First-principles data

Within r²SCAN, RhVO4 in Cmmm is found to have a net magnetic moment of 0.20 μB/formula unit.
ZrTi2PbO6 in R32 was studied in GGA-PBEsol (remark: another spin order may be lower), where its magnetic moment equals 1.73 μB/formula unit.
PbCo2La2Si in P4mm was studied in r²SCAN+rVV10 (remark: another spin order may be lower), where its net moment per formula unit equals 3.01 μB.
Within r²SCAN, AlInPd2 in P4/mmm is found to have a net moment of 0.00 μB/formula unit.
Within r²SCAN+U, Cr2O3F in Pc is found to have a total magnetic moment of 5.00 μB/formula unit.
Within r²SCAN, HfLuBa2HO5 in Pma2 is found to have a magnetic moment of 0.00 μB per formula unit.
Within r²SCAN, Co2TaB2 in C2/m is found to have a magnetic moment of 0.00 μB/formula unit.
Within r²SCAN, BiV5Zr3 in Ama2 (remark: the magnetic order is undecided) is found to have a magnetic moment of 1.29 μB/formula unit.
Within GGA-PBEsol, LiK2AsO4 in P21/c is found to have a magnetic moment of 0.00 μB/formula unit.
Within r²SCAN, HfTh2Sc15Ca6O32 in Pm is found to have a magnetic moment of 0.00 μB per formula unit.
MgCrO2 in P2/c was studied in GGA-PBE, where its total spin moment per formula unit equals 0.00 μB.
Within GGA-PBEsol, Pt3Co3Fe2 in P-4m2 (remark: another spin order may be lower) is found to have a total spin moment of 12.20 μB/formula unit.
Cr3TeI6Br in P3m1 was studied in r²SCAN+U+rVV10, where its total magnetization per formula unit equals 9.00 μ_B.
Within r²SCAN, AuRhCeSi in Cmcm is found to have a total spin moment of 0.00 μB per formula unit.
NiLa2SrTe5 in Pnma was studied in r²SCAN, where its net magnetic moment equals 0.00 μB per formula unit.
Within GGA-PBEsol, Ag2Cu2Rh3 in Amm2 is found to have a total magnetic moment per formula unit of 0.25 μB.
Within PBE+U, Co4FeSbO8 in C2/m (remark: another spin order may be lower) is found to have a net moment of 5.00 μB/formula unit.
NiLi2Ge in R-3m was studied in r²SCAN, where its magnetic moment equals 0.00 μB/formula unit.
FeNbB2 in Pnma was studied in r²SCAN, where its total spin moment equals 0.00 μB per formula unit.
Within N12, V5Te8 in C2/m is found to have a magnetic moment of 5.29 μB/formula unit.
Nb6SrRb2Cl18 in R-3 was studied in r²SCAN+rVV10, where its magnetic moment per formula unit equals 0.00 μB.
Within r²SCAN+rVV10, Hf3SiO8 in P-43m is found to have a magnetic moment per formula unit of 0.00 μB.
GaTiSbO6 in P-31m was studied in r²SCAN+rVV10, where its magnetic moment equals 0.00 μB per formula unit.
MnLaBaO4 in I4mm was studied in r²SCAN, where its total magnetic moment equals 0.00 μB/formula unit.
NbFeSn2O6 in P4/mmm was studied in LDA (remark: another spin order may be lower), where its net moment per formula unit equals 2.58 μB.
Within r²SCAN, Ga6MgLa2 in P-3m1 is found to have a total spin moment per formula unit of 0.00 μB.
Within r²SCAN, Pt5HfSc in P4/mmm is found to have a net magnetic moment of 0.00 μB per formula unit.
PdCrO2 in R-3m was studied in MS2 (remark: in its own antiferromagnetic order), where its magnetic moment equals 0.00 μB per formula unit.
NiCo3Rh in Imm2 was studied in HSE, where its magnetic moment per formula unit equals 0.00 μB.
Within r²SCAN, Ga4InPt3Gd2 in Cmc21 is found to have a total magnetic moment per formula unit of 0.00 μB.
Within r²SCAN, Zn4PS2I in I-42m is found to have a magnetic moment of 0.00 μB/formula unit.
Within r²SCAN+D4, Ge2ON2 in Cmc21 is found to have a net moment per formula unit of 0.00 μB.